{"compound": "Ti4CrAl3", "space_group": "P4/mmm", "system": "double counting: fixed, bands: pbesol, kelvin: 600", "method": "PBEsol+DMFT at 600 K with a fixed double counting", "minimum of the magnetic-ion character at the VBM and at the CBM (DMFT, 0 if gapless or if the gap is set by a wide band) [%]": 0.00}
{"compound": "Zn4AsPI2", "space_group": "I-4", "method": "r²SCAN+rVV10", "average Bader volume of Zn [Å³]": 16.8, "average Bader volume of As [Å³]": 29.9, "average Bader volume of P [Å³]": 27.5, "average Bader volume of I [Å³]": 41.6}
{"compound": "TaSe", "space_group": "R-3m", "method": "r²SCAN+rVV10", "DOS at the Fermi level [per eV per atom]": 0.34}
{"compound": "Sr5Bi6NiO12Cl6", "space_group": "Amm2", "method": "HSE06", "calculated bandgap [eV]": 3.41}
{"compound": "MgNiFe4O8", "space_group": "C2/m", "method": "r²SCAN+U and HSE06", "frequency of the strongest IR mode [1/cm]": 338, "integrated molar absorption coefficient of the strongest IR band [km/mol]": 2244, "total IR intensity [km/mol]": 11464, "frequency of the highest polar LO mode [1/cm]": 720}
{"compound": "Cr4Ir3Rh", "space_group": "I4/mmm", "method": "LDA", "remark": "doubtful: the cell and its end members may not have kept one structure", "E_mix (ref. CrRh and CrIr, both P4/mmm) [meV per atom]": -3.669}
{"compound": "ordered InP0.625As0.25Sb0.125", "space_group": "Amm2", "method": "PBEsol", "calculated electronic gap between occupied and empty levels [eV]": 0.000}
{"compound": "Ti3STe5", "space_group": "P3m1", "method": "rev-vdW-DF2", "density of states within about 0.2 eV of the Fermi energy [states/eV per atom]": 0.511}
{"compound": "CdO", "space_group": "R3m", "method": "r²SCAN + SOC", "remark": "The undoped crystal's own electrons and holes change the coefficient by 10 μV/K or more up to 10¹⁹ per cm³ at 300 K, up to 10²⁰ at 600 K and up to 10²⁰ at 900 K, and the second set's often at heavier doping and lower temperature too. Those values, of which some even have their sign reversed, hang on the gap, and on giving electrons and holes the same relaxation time. r2SCAN usually makes a gap too narrow. HSE06 gives these bands a gap of 1.05 eV", "300 K intrinsic carrier concentration [per cm³]": 4.8e+17, "600 K intrinsic carrier concentration [per cm³]": 4.7e+18, "900 K intrinsic carrier concentration [per cm³]": 1.5e+19}
{"compound": "PdAsS", "space_group": "Pmn21", "method": "r2SCAN", "intraband plasma frequency [eV]": 3.99, "root mean square (RMS) electron velocity on the Fermi surface [×10⁵ m/s]": 4.39, "ρ_0 × λ [×10⁻¹⁶ Ω m²]": 15.3, "minimum plasma energy ħω_p [eV]": 3.68, "largest principal plasma frequency [eV]": 4.40, "product of resistivity and electron mean free path along the most favourable axis [×10⁻¹⁶ Ω m²]": 12.6}
{"compound": "BeGa2ThN4", "space_group": "P3121", "system": "(10-18) face", "method": "r2SCAN", "surface ionization energy [eV]": 4.33}
{"compound": "SrAg2Zn", "space_group": "Pnma", "method": "r2SCAN", "unscreened Drude ħω_p [eV]": 4.28, "lowest bare plasma energy over all polarisations [eV]": 3.58, "energy of the lowest plasmon mode [eV]": 8.61, "−ε_1/ε_2 at 633 nm": 0.83, "opaque-surface solar absorptance α_sol [%]": 29, "fraction of daylight transmitted by a 10-nm-thick film [%]": 32}
{"compound": "AgGaSi2AsP3", "space_group": "P1", "method": "r2SCAN", "mass per unit volume [g/cm^3]": 4.14, "decomposition energy ΔE_d (compound minus competing phases) [meV per atom]": 12, "cohesive energy of the solid [eV/atom]": 3.73}
{"compound": "Bi12RuO20", "space_group": "I23", "method": "r2SCAN", "Bi 6s orbital occupancy per atom": 1.7, "VBM-referenced center of mass of the occupied Bi 6s partial DOS [eV]": -9.97, "Bi 6p orbital occupancy per atom": 1.4, "VBM-referenced center of mass of the occupied Bi 6p partial DOS [eV]": -5.17, "Ru 4d orbital occupancy per atom": 6.0, "VBM-referenced center of mass of the occupied Ru 4d partial DOS [eV]": -3.59}
{"compound": "La2Co4GeSb3", "space_group": "P-4m2", "method": "PBEsol", "mean atomic volume [Å³/atom]": 18.5}
{"compound": "CsAl(SO4)2", "space_group": "P-3m1", "method": "r2SCAN", "electron eff. mass (ab plane) [m₀]": 0.51, "electron m* (∥ c) [m₀]": 0.55}
{"compound": "Y6FeAl2", "space_group": "P-62m", "method": "r2SCAN", "DOS at the Fermi level [per eV per atom]": 0.70}
{"compound": "GaHf4S8", "space_group": "F-43m", "method": "r2SCAN", "C_abs/V of a small sphere in water (400–700 nm) [μm²/μm³]": 4.8, "C_abs/V of a small sphere in water (700–1350 nm) [μm²/μm³]": 23}
{"compound": "Tl3Ce2YSe6", "space_group": "C2/m", "method": "r²SCAN+rVV10 shifted to the HSE06 gap", "long-wavelength limit of the optical refractive index n_∞": 2.49, "electronic contribution to the dielectric constant": 6.22, "refractive index at 589 nm": 2.63, "static electronic birefringence": 0.030, "optical birefringence at 589 nm": 0.025, "direct optical absorption onset E_onset at 1 μm⁻¹ [eV]": 2.42}
{"compound": "Cs2YbInI6", "space_group": "Fm-3m", "method": "r²SCAN+rVV10", "DOS at the Fermi level [per eV per atom]": 0.66}
{"compound": "SrTa2S6", "space_group": "C2/m", "method": "r²SCAN+rVV10", "mean atomic volume [Å³/atom]": 25.3}
{"compound": "Li2Cr3WO8", "space_group": "Cc", "method": "r²SCAN+U", "conduction-band effective mass [m₀]": 11.00}
{"compound": "K4HgGa12Sb4P6", "space_group": "I-43m", "method": "HSE06", "calculated bandgap [eV]": 1.40}
{"compound": "Cs2Sc2PaS6", "space_group": "C2/m", "method": "r²SCAN+rVV10", "conduction-band effective mass [m₀]": 1.30}